Computed values

gray As (R-3m), +2.4% biaxial strain in the (0001) plane, other dimensions held by PBEsol+D3(BJ) (remark: without LO-TO splitting) => highest zone-center phonon frequency 221 cm-1; vs expt.: unstrained As (A7, R-3m): highest zone-centre phonon = 257 cm⁻¹ (A1g mode, approximate, Raman spectroscopy)
Li6CuCl8 (I4/mmm) by r2SCAN+SOC => orbital moments (spins along c, Cu) 0.075 μB, orbital moments (spins along [1 −1 0], Cu) 0.027 μB
ordered BeGeAs₁.₅P₀.₅ (C2) by DFT (r2SCAN) => highest phonon frequency 579 cm-1, highest longitudinal phonon frequency at gamma 579 cm-1, mean phonon frequency 282 cm-1, Debye temperature of the mean phonon frequency 541 K, widest phonon gap 120 cm-1, zero point energy 52.4 meV/atom
BaSrCu2O4 (Amm2), (001) surface, ending in O over Sr, from the bulk band edges by hybrid DFT (HSE06) => surface electron affinity 1.36 eV